Calculations on SnPO4 in C2/m with DFT-r2SCAN yield a mean Bader basin volume (Sn) of 15.1 Å³, a mean Bader basin volume (P) of 2.9 Å³ and a mean Bader basin volume (O) of 15.4 Å³. Calculations on NaPdSnO4 in Imma with DFT-r2SCAN yield a mean electron effective mass of 1.30 electron masses. Calculations on CaLaAg2 in Fm-3m with DFT-r2SCAN yield a colour CIELAB (L*) of 71, a colour CIELAB (a*) of -2, a colour CIELAB (b*) of -4 and a colour CIELAB (C*) of 4. With DFT-r2SCAN, we obtain for AuInTe2 in P1 (-1.6% (001) biaxial strain) a longest distance from In to its first shell of neighbours of 2.916 Å and a strain normal to the (001) plane of 1.323 %.